{"compound": "HfFe4Cu", "space_group": "F-43m", "method": "DFT-r2SCAN", "R at λ = 450 nm [%]": 51, "R at λ = 550 nm [%]": 60, "R at λ = 633 nm [%]": 60, "R at λ = 650 nm [%]": 61}
{"compound": "MgPd2ZnAl2", "space_group": "P-3m1", "method": "DFT-r2SCAN", "R at λ = 450 nm [%]": 64, "R at λ = 550 nm [%]": 61, "R at λ = 633 nm [%]": 60, "R at λ = 650 nm [%]": 60}